Simulation summary

| crystal | space group | theory | result |
|---|---|---|---|
| Sn6AuNi | C2/m | MACE-MPA-0 (machine-learned potential) | unit cell volume (Z = 4) 854.8 Å³; volume per atom 26.71 Å³ |
| ReV3 | Cmmm | DFT (PBEsol) | unit-cell volume (Z = 2) 105.7 Å³ |
| SiClF2 | P-1 | r²SCAN+rVV10 | cell volume V (Z = 4) 302.9 Å³ |
| K23Bi8CuCl48 | P1 | HSEsol | unit-cell volume 2489 Å³; number of atoms in the cell 80 |